First-principles data

Q: What does HSE06+D3 give for CH$_{6}$F$_{6}$N$_{3}$Bi [R$\bar{3}$m]?
A: The density is 3.517 g/cm³, the mean distance to the nearest neighbour is 1.433 Å, the lattice constant a is 8.706 Å, the lattice constant c is 16.53 Å and the mean distance from the Bi site to its 6 nearest neighbours is 1.997 Å.

Q: What does WC give for Ag$_{3}$Au$_{2}$Sn [C2]?
A: The density of states within about 0.4 eV of the Fermi level is 0.270 states/eV per atom.

Task: estimate the PBEsol+DMFT at 600 K with a fixed double counting, paramagnetic result for AsCrTi [P$\bar{6}$2m] (double counting: fixed, kelvin: 600).
Answer: paramagnet's gap by DMFT 0.0 eV, mass enhancement by DMFT 1.40, electronic heat capacity coefficient γ by DMFT, per formula unit 5.7 mJ/(mol K²), paramagnet's largest lasting local moment along one axis by DMFT 0.30 μB and largest instantaneous local moment along one axis by DMFT 1.99 μB

Q: What does HSE06 hybrid DFT give for C18H14BrN [P1]?
A: The computed least direct gap is 3.95 eV and the computed band gap with spin-orbit coupling is 3.92 eV.

Task: estimate the HSE06+D3(BJ) result for Hf2SnSSe5 [Cm].
Answer: computed smallest direct gap 0.853 eV and hole mass (harmonic mean over directions) 0.417 m_e

Q: What does HSE06 hybrid DFT give for Na2Al2SnO6 [P-31m]?
A: The computed least direct gap is 5.82 eV, the computed band gap with spin-orbit coupling is 5.66 eV and the computed least direct gap with spin-orbit coupling is 5.80 eV.

Q: What does r2SCAN+rVV10 give for Ag$_{2}$NbTaTe$_{5}$ [Fmmm]?
A: The volume is 26.6 Å³ per atom.

Task: estimate the r2SCAN meta-GGA result for antimony sulfate [R$\bar{3}$].
Answer: computed least direct gap slope with log volume 1.90 eV and hydrostatic bulk modulus 11.7 GPa

Task: estimate the r2SCAN+rVV10 result for Bi$_{8}$Ca$_{3}$Pd$_{4}$ [Pbam].
Answer: shear modulus 23 GPa and Young's modulus 61 GPa

Q: What does r2SCAN meta-GGA give for F on the O site next to the H interstitial in sinoite (disilicon dinitride oxide)?
A: The binding energy (positive if they attract) (F_O(+1) + H_i(+1) → F_O–H_i(+2)) is -0.91 eV and the binding energy (positive if they attract) (F_O(-1) + H_i(-1) → F_O–H_i(-2)) is 0.18 eV.

Task: estimate the LAK result for AlCuRu$_{2}$ [P2/m].
Answer: density of states within about 0.2 eV of the Fermi level 0.901 states/eV per atom

Task: estimate the r2SCAN with HSE06 band edges result for a Ca vacancy defect in B$_{2}$CaO$_{6}$Si [R$\bar{3}$].
Answer: transition level above valence band (+4/+3) 0.24 eV, transition level below conduction band (+4/+3) 7.61 eV, transition level above valence band (-1/-2) 2.47 eV and transition level below conduction band (-1/-2) 5.38 eV